First-principles data

When intermetallic LaNiZn₂ (No. 65) is calculated with DFT (PBEsol), the cell volume V is 299.7 Å³ and the number of atoms in the cell is 16. We ran SevenNet-0+D3(BJ) (machine-learned potential) on the calcium scandium tantalum oxide Ca₂ScTaO₆ (No. 123) and found that its volume of the conventional unit cell (10 atoms) is 129.5 Å³. We ran DFT (PBEsol) on BeCdGeTe₄ (No. 82) and found that its volume of the unit cell (Z = 2) is 410.9 Å³ and its volume per atom is 29.35 Å³. When the barium strontium zirconium oxide BaSrZr₂O₆ (No. 38) is calculated with MACE-MPA-0 (machine-learned potential), the volume of the conventional unit cell is 300.5 Å³ and the number of formula units Z is 2. We ran MS-B86bl on intermetallic InAgSn₈ (No. 21) and found that its volume of the unit cell is 533.5 Å³ and its number of formula units Z is 2. When intermetallic TaNbV₄ (No. 216) is calculated with OFR2, the unit cell volume is 355.1 Å³ and the number of formula units Z is 4. We ran DFT (r2SCAN) on the cerium aluminum carbide CeAl₂C₂ (No. 164) and found that its volume of the unit cell (5 atoms) is 66.80 Å³. We ran DFT (r2SCAN) on intermetallic UIrIn (No. 189) and found that its unit-cell volume (Z = 3) is 192.2 Å³ and its volume per atom is 21.35 Å³. We ran PET-MAD-S 1.6 (machine-learned potential) on the molybdenum ruthenium germanide MoRuGe (No. 187) and found that its unit cell volume (3 atoms) is 43.69 Å³. When Ti3TaZn2 (P-3m1) is calculated with DFT (PBEsol), the volume of the conventional unit cell is 93.65 Å³, the number of atoms in the cell is 6 and the volume per atom is 15.61 Å³. We ran DFT (r2SCAN) on Si₄GeSn₃ (No. 8) and found that its conventional cell volume is 409.0 Å³ and its number of atoms in the cell is 16. We ran DFT (PBE) on rock-salt ScSb (Fm-3m) and found that its volume of the conventional unit cell is 203.4 Å³ and its number of atoms in the cell is 8. When KAg₂PTe₄ (No. 121) is calculated with DFT (r2SCAN), the unit cell volume (16 atoms) is 518.8 Å³ and the volume per atom is 32.42 Å³. When the cobalt palladium phosphide CoPdP (No. 129) is calculated with DFT (r2SCAN), the unit cell volume (Z = 2) is 74.52 Å³ and the volume per atom is 12.42 Å³. We ran DFT (r2SCAN) on B6P (R-3m) and found that its volume of the conventional unit cell (hexagonal axes) is 366.2 Å³, its number of formula units Z is 6 and its volume per atom is 8.720 Å³. When intermetallic NbZn₂ (No. 227) is calculated with DFT (PBEsol), the unit cell volume (Z = 8) is 347.0 Å³. When Ba₂Mo₂O₇Br₂ (No. 12) is calculated with hybrid DFT (HSE06), the unit cell volume is 509.9 Å³, the number of formula units Z is 2 and the volume per atom is 19.61 Å³. When the silver zinc rhodium fluoride AgZnRhF₆ (No. 163) is calculated with DFT (r2SCAN), the unit cell volume (Z = 2) is 252.7 Å³. We ran PET-OMat-S (machine-learned potential) on intermetallic MgAl (No. 166) and found that its unit cell volume (hexagonal axes, 6 atoms) is 116.7 Å³ and its volume per atom is 19.45 Å³. We ran PET-OMat-S (machine-learned potential) on ScZrRuRh (F-43m) and found that its conventional cell volume is 275.5 Å³, its number of atoms in the cell is 16 and its volume per atom is 17.22 Å³. When the calcium lanthanum platinum silicide CaLaPtSi (No. 6) is calculated with hybrid DFT (HSE06), the cell volume is 201.3 Å³ and the number of atoms in the cell is 8. We ran r²SCAN+rVV10 on ZnRh2SiS6 (P41212) and found that its cell volume V (80 atoms) is 1414 Å³. When La₄N₂Te₂S (No. 12) is calculated with r²SCAN+rVV10, the volume of the conventional unit cell is 475.9 Å³, the number of formula units Z is 2 and the volume per atom is 26.44 Å³. We ran DFT (LDA) on Cu2InAlSe4 (I-4) and found that its volume of the unit cell is 351.6 Å³, its number of formula units Z is 2 and its volume per atom is 21.97 Å³.